compound  space group  system  functional  remark  result  measured
In₄HgP₄Te  R3m, rhombohedral  -  PET-OMat-S (machine-learned potential)  -  volume 28.2 Å³/atom  -
Na4SnS4  P-421c  -  r2SCAN  -  rms displacement at 298 K (Na, c) 0.148 Å; rms displacement at 298 K (Na, perpendicular to c) 0.157 Å; rms displacement at 298 K (Sn, c) 0.108 Å; rms displacement at 298 K (Sn, perpendicular to c) 0.121 Å; rms displacement at 298 K (S, c) 0.122 Å; rms displacement at 298 K (S, perpendicular to c) 0.132 Å  -
Sr2EuRhO6  P21/c  -  r2SCAN  -  volume 13.9 Å³/atom  -
InCdAgSe₃  Cm, monoclinic  -  r2SCAN+rVV10  -  elastic constant (C46) -5.0 GPa  -
Ga4SiGe3P4  Cm  -  r2SCAN  -  hole mass (harmonic mean over directions) 0.197 m_e  -
YCu₅(101̄0) [P6/mmm]/CaPtF₆(011̄2) [R3̄] interface  -  -  r2SCAN+rVV10  -  shortest distance across 1.93 Å; interface dipole -1.92 eV  -
ZnFe₃B₂  C2/m, monoclinic  -  r2SCAN  -  plasma frequency 2.47 eV; rms Fermi velocity 2.27 ×10⁵ m/s; resistivity times mean free path 20.9 ×10⁻¹⁶ Ω m²; lowest plasma frequency 1.83 eV; highest plasma frequency 2.86 eV; resistivity times mean free path along best axis 15.9 ×10⁻¹⁶ Ω m²  -
FeCo6  R-3  -  r2SCAN  -  bulk modulus 209 GPa  -
MgSr₅  P4/mmm, tetragonal  -  MS1  doubtful: it includes the strain energy of another functional's geometry  energy of formation 0.00 eV/atom  -
Ta₂Se(001) [P4/nmm]/Ru(0001) [P6₃/mmc] interface  -  -  r2SCAN+rVV10  -  work of separation 1.58 J/m²; shortest distance across 2.44 Å; contact potential -1.39 eV  -
ScAl3C3  P63/mmc  Si on Al's site, site 2c at 1/3 2/3 0.25  r2SCAN with HSE06 band edges  further charges may be stable  transition level above valence band (+1/0) 0.74 eV; transition level below conduction band (+1/0) 0.00 eV  -
bixbyite In₂O₃  Ia3̄, cubic  neutral O monovacancy, O-rich conditions  r2SCAN  -  defect formation energy 4.04 eV  -
fcc Ca  Fm-3m  -  r2SCAN  -  mean linear thermal expansion at 300 K 18.8 ppm/K; fully quasi harmonic thermal expansion at 300 K 20.0 ppm/K; electrons part of thermal expansion 0.1 ppm/K; mean Gruneisen parameter at 300 K 1.04; thermal pressure at 300 K 1.0 MPa/K; zero point swelling 0.51 % of volume  linear thermal expansion coefficient = 22 10⁻⁶/K (below 300 C), Grüneisen parameter = 1.2
GaCa₆Ge₂  Immm, orthorhombic  -  r2SCAN  -  electrons outside the atoms per formula unit 0.55  -
Bi₂GaHf₆  P6̄2m, hexagonal  -  r2SCAN  -  bulk modulus 115 GPa  -
ScCaB₄  P6/mmm, hexagonal  -  r2SCAN  -  interband ε2 (3 eV) 8.2; interband ε2 (5 eV) 6.2  -